formula, symmetry, method, result
CuIrZr4, I422, r2SCAN meta-GGA, number of electrons in occupied 4d states per Zr atom 3.1; mean energy of the filled zirconium 4d states measured from the Fermi level -1.58 eV; number of electrons in occupied 5d states per Ir atom 8.0; mean energy of the filled iridium 5d states measured from the Fermi level -3.33 eV; number of electrons in occupied 3d states per Cu atom 9.6; mean energy of the filled copper 3d states measured from the Fermi level -3.71 eV
Hf2AsP, P63/mmc, r2SCAN meta-GGA, number of electrons in occupied 5d states per Hf atom 3.1; number of electrons in occupied 4s states per As atom 1.5; mean energy of the filled arsenic 4s states measured from the Fermi level -11.67 eV; number of electrons in occupied 4p states per As atom 3.8; mean energy of the filled arsenic 4p states measured from the Fermi level -3.66 eV; number of electrons in occupied 3p states per P atom 3.7
AlIrMnPd, I-4m2, r2SCAN meta-GGA, number of electrons in occupied 3p states per Al atom 2.3; mean energy of the filled aluminum 3p states measured from the Fermi level -4.29 eV
LaPdCu2Ga2, Cmmm, r2SCAN meta-GGA, number of electrons in occupied 3d states per Cu atom 9.7; mean energy of the filled copper 3d states measured from the Fermi level -3.32 eV; number of electrons in occupied 4s states per Ga atom 1.2; mean energy of the filled gallium 4s states measured from the Fermi level -6.94 eV; number of electrons in occupied 4p states per Ga atom 2.3; mean energy of the filled gallium 4p states measured from the Fermi level -3.21 eV
CsHgF4, C2/c, r2SCAN meta-GGA, number of electrons in occupied 5p states per Cs atom 6.0; occupied Cs 5p band center relative to the valence band maximum -5.29 eV; number of electrons in occupied 5d states per Hg atom 9.5; occupied Hg 5d band center relative to the valence band maximum -5.20 eV; number of electrons in occupied 2p states per F atom 5.6; occupied F 2p band center relative to the valence band maximum -2.34 eV
Zr5MnBi3, P-62m, r2SCAN meta-GGA, number of electrons in occupied 6p states per Bi atom 3.5; mean energy of the filled bismuth 6p states measured from the Fermi level -3.64 eV
CdAlCl4, P-1, r2SCAN+rVV10, number of electrons in occupied 4d states per Cd atom 10; occupied Cd 4d band center relative to the valence band maximum -7.44 eV; number of electrons in occupied 3p states per Al atom 1.5; number of electrons in occupied 3p states per Cl atom 5.5; occupied Cl 3p band center relative to the valence band maximum -3.08 eV
C7H6Cl2O3S, P-1, r2SCAN+rVV10, number of electrons in occupied 2p states per C atom 2.5; occupied C 2p band center relative to the valence band maximum -5.78 eV; number of electrons in occupied 1s states per H atom 0.6; occupied H 1s band center relative to the valence band maximum -6.30 eV; number of electrons in occupied 2p states per O atom 4.6; occupied O 2p band center relative to the valence band maximum -4.78 eV
TlMnF4·H2O, C2/c, r2SCAN+U, number of electrons in occupied 2p states per O atom 5.0; occupied O 2p band center relative to the valence band maximum -4.38 eV; number of electrons in occupied 1s states per H atom 0.3; occupied H 1s band center relative to the valence band maximum -7.44 eV; number of electrons in occupied 2p states per F atom 5.6; occupied F 2p band center relative to the valence band maximum -3.77 eV
Au3BaPdPt, P-6m2, r2SCAN meta-GGA, number of electrons in occupied 5p states per Ba atom 6.0; mean energy of the filled barium 5p states measured from the Fermi level -13.20 eV; number of electrons in occupied 4d states per Pd atom 9.5; mean energy of the filled palladium 4d states measured from the Fermi level -2.07 eV; number of electrons in occupied 5d states per Pt atom 9.3; mean energy of the filled platinum 5d states measured from the Fermi level -2.21 eV
F2LiO2Ta, P21/c, r2SCAN meta-GGA, number of electrons in occupied 5d states per Ta atom 2.2; occupied Ta 5d band center relative to the valence band maximum -3.54 eV; number of electrons in occupied 2p states per O atom 4.9; occupied O 2p band center relative to the valence band maximum -1.82 eV; number of electrons in occupied 2p states per F atom 5.6; occupied F 2p band center relative to the valence band maximum -2.97 eV
Rh5Zn2GaB2, P4/mbm, r2SCAN meta-GGA, number of electrons in occupied 4p states per Ga atom 2.2; mean energy of the filled gallium 4p states measured from the Fermi level -4.03 eV; number of electrons in occupied 2p states per B atom 2.4; mean energy of the filled boron 2p states measured from the Fermi level -4.93 eV
LaZnAl3, I-4m2, r2SCAN meta-GGA, number of electrons in occupied 5d states per La atom 2.4; mean energy of the filled lanthanum 5d states measured from the Fermi level -2.47 eV; number of electrons in occupied 4f states per La atom 0.2; mean energy of the filled lanthanum 4f states measured from the Fermi level -1.60 eV; number of electrons in occupied 3d states per Zn atom 9.9; mean energy of the filled zinc 3d states measured from the Fermi level -7.87 eV
Cr5FeV6, Immm, r2SCAN meta-GGA, number of electrons in occupied 3d states per V atom 3.9; mean energy of the filled vanadium 3d states measured from the Fermi level -1.66 eV; number of electrons in occupied 3d states per Cr atom 5.2; mean energy of the filled chromium 3d states measured from the Fermi level -1.63 eV; number of electrons in occupied 3d states per Fe atom 6.8; mean energy of the filled iron 3d states measured from the Fermi level -2.45 eV
FeGaNiV, I-4m2, r2SCAN meta-GGA, number of electrons in occupied 4s states per Ga atom 1.2; mean energy of the filled gallium 4s states measured from the Fermi level -7.95 eV; number of electrons in occupied 4p states per Ga atom 2.8; mean energy of the filled gallium 4p states measured from the Fermi level -3.86 eV
AlO8Te2V, P21/c, r2SCAN+rVV10, number of electrons in occupied 5p states per Te atom 1.8; occupied Te 5p band center relative to the valence band maximum -4.25 eV; number of electrons in occupied 2p states per O atom 4.9; occupied O 2p band center relative to the valence band maximum -2.68 eV